r²SCAN+U predicts that CaMn(PO4)2 (P-3) has a distance to the convex hull of 45 meV per atom and a calculated density of 3.53 g cm⁻³.

r²SCAN+U gives PbCo2(HPO3)3 (Cm) a magnitude of the Co spin magnetic moment with spin-orbit coupling of 2.63 Bohr magnetons.

r2SCAN predicts that Zn2AuInTe4 (I-42m) has a calculated density of 6.41 g cm⁻³, a formation energy with respect to competing phases of 30 meV per atom and an E_coh of 2.65 eV per atom.

WC gives Ti2Pt2GeSi (R3m) a formation energy per atom of -0.91 eV per atom.

r²SCAN+rVV10 predicts that Ba3GeS5 (I4/mcm) has an average partial charge on barium by Bader partitioning of 1.50 e, an average partial charge on germanium by Bader partitioning of 1.46 e and an average partial charge on sulfur by Bader partitioning of -1.19 e.

r²SCAN+U gives KNpGeBr6 (P-31c) a magnitude of the Np spin magnetic moment with spin-orbit coupling of 3.65 Bohr magnetons and a total spin magnetic moment with spin-orbit coupling of 3.88 μB per formula unit.

PBEsol predicts that ScInGaN3 (P3m1) has a Debye temperature derived from elastic moduli of 585.0 K.

r2SCAN predicts that Sr7Ca (Fm-3m) has a volume of 55.3 Å3/atom.

r²SCAN+rVV10 gives Li2BaSiSe4 (I-42m) a shear elastic modulus of 21 GPa and an elastic modulus (E) of 53 GPa.

r2SCAN predicts that the neutral V_N defect in Cr3AsN (I4/mcm) (N-rich) has an unrelaxed E_form of 2.93 eV and a change in total magnetic moment of 1.8 Bohr magnetons.

r2SCAN gives AgCrHfS4 (Imma) (at 600 K) a 100 × F_cubic/F_harmonic at classical thermal displacements of 27, a four-phonon share of heat-carrying phonon scattering in per cent of 17 and a percentage contribution of tunneling to thermal conductivity of 14.

r²SCAN+rVV10 with HSE06 band edges gives the Bi_S defect in AcBi3S6 (P21/m) (2e site (0.1, 0.25, 0.93)) (remark: further charges may be stable) a zero-phonon line energy E_ZPL for capture of an electron by the defect with charge 0 of 1.19 eV, a relaxation energy for electron capture in charge state 0 of 0.34 eV, an average phonon energy for electron capture in charge state 0 of 23 meV, a lower bound on the electron–phonon coupling strength (Huang–Rhys S) for electron capture at defect charge 0 of 14.9, a classical barrier for electron capture by multiphonon emission at a center of charge 0 of 0.54 eV and a luminescence peak if a centre of charge 0 captures an electron radiatively of 0.85 eV.